DFT results

With r2SCAN+U shifted to the HSE06 gap, we obtain for Rb₂WClF₆ (P1) a theoretical optical absorption onset relative to Eg of 0.37 eV, a photon energy hν at the 10 per micron onset of direct absorption of 6.39 eV, a coefficient of direct absorption for 589 nm light of 0.00 per μm and an ideal solar conversion efficiency of a 0.5 micron thick PV cell without phonon-assisted absorption of 7.9 %.
Calculations on Ce(SeO3)2 (P21/c) with r2SCAN shifted to the HSE06 gap yield a theoretical optical absorption onset relative to Eg of 0.08 eV, a photon energy hν at the 10 per micron onset of direct absorption of 2.89 eV, a coefficient of direct absorption for 589 nm light of 0.00 per μm and an ideal solar conversion efficiency of a 0.5 micron thick PV cell without phonon-assisted absorption of 8.5 %.
With r2SCAN+U shifted to the HSE06 gap, we obtain for Tl₂MgCrF₆ (I4/mmm) a theoretical optical absorption onset relative to Eg of 1.50 eV, a photon energy hν at the 10 per micron onset of direct absorption of 6.32 eV, a coefficient of direct absorption for 589 nm light of 0.00 per μm and an ideal solar conversion efficiency of a 0.5 micron thick PV cell without phonon-assisted absorption of 1.0 %.
With r2SCAN shifted to the HSE06 gap, we obtain for RbRh₅S₈ (C2/m) a theoretical optical absorption onset relative to Eg of 0.32 eV, a photon energy hν at the 10 per micron onset of direct absorption of 1.81 eV, a coefficient of direct absorption for 589 nm light of 22 per μm and an ideal solar conversion efficiency of a 0.5 micron thick PV cell without phonon-assisted absorption of 21.9 %.
Calculations on CaPdIO₆ (P-31c) with r2SCAN shifted to the HSE06 gap yield a theoretical optical absorption onset relative to Eg of 0.00 eV, a photon energy hν at the 10 per micron onset of direct absorption of 2.69 eV, a coefficient of direct absorption for 589 nm light of 0.00 per μm and an ideal solar conversion efficiency of a 0.5 micron thick PV cell without phonon-assisted absorption of 13.8 %.
Calculations on Sr₃CoRhO₆ (C2/c) with r2SCAN+U shifted to the HSE06 gap yield a theoretical optical absorption onset relative to Eg of 0.13 eV, a photon energy hν at the 10 per micron onset of direct absorption of 1.93 eV, a coefficient of direct absorption for 589 nm light of 15 per μm and an ideal solar conversion efficiency of a 0.5 micron thick PV cell without phonon-assisted absorption of 22.0 %.
With r2SCAN shifted to the HSE06 gap, we obtain for Ag₄SF (P-1) a theoretical optical absorption onset relative to Eg of 0.69 eV, a photon energy hν at the 10 per micron onset of direct absorption of 1.49 eV, a coefficient of direct absorption for 589 nm light of 25 per μm and an ideal solar conversion efficiency of a 0.5 micron thick PV cell without phonon-assisted absorption of 7.4 %.
With r2SCAN shifted to the HSE06 gap + spin-orbit coupling, we obtain for PbBi6PtI12 (R-3) a theoretical optical absorption onset relative to Eg of 0.30 eV, a photon energy hν at the 10 per micron onset of direct absorption of 1.73 eV, a coefficient of direct absorption for 589 nm light of 24 per μm and an ideal solar conversion efficiency of a 0.5 micron thick PV cell without phonon-assisted absorption of 24.6 %.
Calculations on MnIn₅Br₈ (R3m) with r2SCAN+U+rVV10 shifted to the HSE06 gap yield a theoretical optical absorption onset relative to Eg of 0.67 eV, a photon energy hν at the 10 per micron onset of direct absorption of 1.36 eV, a coefficient of direct absorption for 589 nm light of 3.4 per μm and an ideal solar conversion efficiency of a 0.5 micron thick PV cell without phonon-assisted absorption of 9.8 %.
Calculations on Y₆CoCl₁₀ (P-1) with r2SCAN+rVV10 shifted to the HSE06 gap yield a theoretical optical absorption onset relative to Eg of 0.08 eV, a photon energy hν at the 10 per micron onset of direct absorption of 1.72 eV, a coefficient of direct absorption for 589 nm light of 18 per μm and an ideal solar conversion efficiency of a 0.5 micron thick PV cell without phonon-assisted absorption of 22.4 %.
Calculations on Cs₂Pb₂Te₂Se (C2/m) with r2SCAN shifted to the HSE06 gap + spin-orbit coupling yield a theoretical optical absorption onset relative to Eg of 0.35 eV, a photon energy hν at the 10 per micron onset of direct absorption of 1.34 eV, a coefficient of direct absorption for 589 nm light of 15 per μm and an ideal solar conversion efficiency of a 0.5 micron thick PV cell without phonon-assisted absorption of 19.4 %.
Calculations on Na₂MnSnS₄ (C2) with r2SCAN+rVV10 shifted to the HSE06 gap yield a theoretical optical absorption onset relative to Eg of 0.08 eV, a photon energy hν at the 10 per micron onset of direct absorption of 2.86 eV, a coefficient of direct absorption for 589 nm light of 0.00 per μm and an ideal solar conversion efficiency of a 0.5 micron thick PV cell without phonon-assisted absorption of 11.1 %.
Calculations on Al₂CrO₅ (Cmcm) with r2SCAN+U shifted to the HSE06 gap yield a theoretical optical absorption onset relative to Eg of 0.11 eV, a photon energy hν at the 10 per micron onset of direct absorption of 2.72 eV, a coefficient of direct absorption for 589 nm light of 0.00 per μm and an ideal solar conversion efficiency of a 0.5 micron thick PV cell without phonon-assisted absorption of 8.4 %.
With r2SCAN+rVV10 shifted to the HSE06 gap, we obtain for Cs₂La₂PaSe₆ (C2/m) a theoretical optical absorption onset relative to Eg of 0.01 eV, a photon energy hν at the 10 per micron onset of direct absorption of 4.32 eV, a coefficient of direct absorption for 589 nm light of 0.00 per μm and an ideal solar conversion efficiency of a 0.5 micron thick PV cell without phonon-assisted absorption of 12.8 %.
Calculations on PbS₂ (I4/mcm) with r2SCAN shifted to the HSE06 gap yield a theoretical optical absorption onset relative to Eg of 0.85 eV, a photon energy hν at the 10 per micron onset of direct absorption of 1.85 eV, a coefficient of direct absorption for 589 nm light of 14 per μm and an ideal solar conversion efficiency of a 0.5 micron thick PV cell without phonon-assisted absorption of 7.7 %.
With r2SCAN+rVV10 shifted to the HSE06 gap, we obtain for BaMg₂MnSe₄ (Cmcm) a theoretical optical absorption onset relative to Eg of 0.51 eV, a photon energy hν at the 10 per micron onset of direct absorption of 3.52 eV, a coefficient of direct absorption for 589 nm light of 0.00 per μm and an ideal solar conversion efficiency of a 0.5 micron thick PV cell without phonon-assisted absorption of 3.9 %.